formula	symmetry	functional	result
Co3ZnFe8O16	P-4m2, tetragonal	PBE+U	volume of the unit cell (Z = 1) 309.7 Å³
Al4GeO8	C2/m, monoclinic	MACE-MPA-0 (machine-learned potential)	cell volume (Z = 2) 265.4 Å³; volume per atom 10.21 Å³
Al2SiGeO6	P31m	rSCAN	volume of the unit cell (10 atoms) 112.6 Å³
MgTi4N2	Cmcm, orthorhombic	r²SCAN	volume of the unit cell (Z = 4) 364.8 Å³; volume per atom 13.03 Å³
HfNb3Si2Ge2	Pm, monoclinic	GGA-PBEsol	volume of the conventional unit cell (Z = 1) 129.1 Å³
TlSbO3	P-31c, trigonal	r2SCAN+rVV10	unit cell volume (20 atoms) 344.6 Å³
cubic CaZrO3	Pm-3m	MACE-MPA-0 (machine-learned potential)	conventional cell volume 72.03 Å³; number of atoms in the cell 5; volume per atom 14.41 Å³
MnCrB8	P2/m, monoclinic	SCAN+rVV10	unit cell volume (10 atoms) 72.01 Å³
In4SnC2S	P-6m2, hexagonal	WC	volume of the conventional unit cell 148.7 Å³; number of formula units Z 1; volume per atom 18.58 Å³
RbCdBiBrCl5	P1, triclinic	HSE	volume of the unit cell 316.0 Å³; number of atoms in the cell 9
SbAs2Se6	C2/c, monoclinic	r2SCAN+rVV10	volume of the conventional unit cell 911.5 Å³; number of atoms in the cell 36
NaGe3	Pm-3m, cubic	PET-OMAD-S (machine-learned potential)	volume of the unit cell 74.99 Å³; number of atoms in the cell 4